GaBAsP (#160)
functional: rev-vdW-DF2
conventional cell volume (hexagonal axes): 205.6 Å³
number of atoms in the cell: 12